Ca4RuIrRh2N4 (Fmmm); optB88-vdW (remark: doubtful: it includes the strain energy of another functional's geometry); alloy formation enthalpy from the Pmmm parent compounds Ca<sub>2</sub>IrRhN<sub>2</sub> and Ca<sub>2</sub>RuRhN<sub>2</sub>: -3.517 meV/atom